- intermetallic Ca8RhPt2 [Cm]: r2SCAN product of resistivity and electron mean free path along the least favourable axis 52.5 ×10⁻¹⁶ Ω m²
- intermetallic Ti2PdCuGa2 [P-6m2]: r2SCAN product of resistivity and electron mean free path along the least favourable axis 25.7 ×10⁻¹⁶ Ω m², transport spin polarisation -43 %
- CeCoGa5 [P4/mmm]: r2SCAN product of resistivity and electron mean free path along the least favourable axis 33.6 ×10⁻¹⁶ Ω m²
- intermetallic Sc3Mg3In2 [Pmmm]: r2SCAN product of resistivity and electron mean free path along the least favourable axis 20.8 ×10⁻¹⁶ Ω m², transport spin polarisation -13 %